compound & space group & case & theory & remark & result \\
\hline
RhAgIr6 & P4/mmm & - & DFT-r2SCAN & - & bulk modulus 316 GPa \\
Fd-3m YIr2(110) on P-4m2 Ga2AsP(112) [zincblende (110)] & - & - & r2SCAN+rVV10 with HSE06 band edges & this method failed a lab check: a barrier's change between two metals on one substrate & electron injection barrier 1.08 eV; hole injection barrier 0.679 eV \\
MnCu4Al & Cmmm & - & DFT-r2SCAN & - & (ρλ)_max (worst transport axis) 12.8 ×10⁻¹⁶ Ω m²; degree of spin polarization of the current 53 % \\
MnZrTe3 & P21/m & - & r2SCAN+rVV10 & - & arithmetic mean of the phonon frequencies 121 cm-1; equivalent Debye temperature for the first phonon frequency moment 233 K; widest phononic band gap 0 cm-1; vibrational energy at 0 K 22.6 meV per atom; c$_{v}$ at 298 K 0.228 J/(g K) \\
MoCoRu2 & P4/mmm & - & DFT-r2SCAN & - & Mo 4d PDOS at E$_{F}$ (states/eV/Mo atom) 0.37; Co 3d PDOS at E$_{F}$ (states/eV/Co atom) 0.86; Ru 4d PDOS at E$_{F}$ (states/eV/Ru atom) 0.74 \\
ErBi2O4Br & P4/mmm & at 600 K & DFT-r2SCAN & - & median velocity of phonons carrying heat along the best-conducting direction 2.0 km/s; median relaxation time τ of the heat carriers in the direction of maximum thermal conductivity 6.1 ps \\
crystalline Ta3Lu on amorphous HfO2 & - & - & DFT-r2SCAN & a learned potential made the glass & electrode work function (WF) after interface cleavage 3.880 eV; unrelaxed work of separation 3.757 J/m^2 \\
Li4Mg2Mn2Sc3AlO12 & P2 & neutral O vacancy & r2SCAN+U & - & change in total supercell magnetisation on introducing a vacancy 0.00 Bohr magnetons \\